DFT results

CuTi$_{4}$N$_{2}$ (001) surface (space group Cmcm), sites: 1 / RPA, on RPBE's structures / E$_{ads}$(H) from the RPA -1.33 eV
Pd$_{3}$Zr$_{3}$Mg$_{2}$ (10$\bar{1}$0) surface (space group P6$_{3}$/mcm) / RPA, on RPBE's structures / E$_{ads}$(H) from the RPA -0.41 eV / ΔE$_{ads}$ of CO at the RPA level -1.34 eV / adsorption energy difference (H minus CO) in the random phase approximation 0.93 eV